Computed values

Compound	Case	Functional	Remark	Defect formation energy E^f for a mid-gap Fermi level [eV]
half-Heusler TaCoSn	antimony atom occupying a tin lattice site (Sb(Sn)), in the growth regime where the defect forms most readily	r2SCAN with HSE06 band edges	further charges may be stable	-0.52
pyrite-type PtAs2	sulfur atom occupying an arsenic lattice site (S(As)), in the growth regime where the defect forms most readily	r2SCAN with HSE06 band edges	further charges may be stable	0.03